a-SiO2/largely crystalline HfO2 stack with a dipole layer of 50% Mg/50% Sr oxide; DFT-r2SCAN (remark: a learned potential made the glass); change in threshold voltage: -0.717 V; thickness increase: 1.947 Å; relative energy per cation (crystalline oxide = 0): -0.582 eV
a-SiO2/largely crystalline HfO2 stack with a dipole layer of 75% Y/25% Gd oxide; DFT-r2SCAN (remark: a learned potential made the glass); change in threshold voltage: -0.417 V; thickness increase: 2.607 Å; relative energy per cation (crystalline oxide = 0): -0.079 eV
a-SiO2/largely crystalline HfO2 stack with a dipole layer of 50% Ra/50% Yb oxide; DFT-r2SCAN (remark: a learned potential made the glass); change in threshold voltage: -0.791 V; thickness increase: 3.121 Å; relative energy per cation (crystalline oxide = 0): -0.601 eV
a-SiO2/largely crystalline HfO2 stack with a dipole layer of 75% Ti/25% Pr oxide; DFT-r2SCAN (remark: a learned potential made the glass); change in threshold voltage: -0.144 V; thickness increase: 2.545 Å; relative energy per cation (crystalline oxide = 0): -0.035 eV